Cs4Hg3Zn3Ge2Se12 [C2/c], temperature: 300 by Boltzmann equation in r2SCAN -> directionally averaged lattice thermal conductivity κ$_{L}$ at 300 K from the r2SCAN phonon BTE 0.33 W m-1 K-1, smallest principal value of the lattice thermal conductivity tensor at 300 K from the Boltzmann transport equation with r²SCAN 0.25 W m-1 K-1, κ$_{L}$ anisotropy (max/min) at 300 K from the r²SCAN phonon BTE 1.52, mode-averaged phonon linewidth normalized by frequency at 300 K with the r2SCAN meta-GGA 5.6 %, relative coherence contribution to the lattice thermal conductivity at 300 K (r2SCAN) 44 %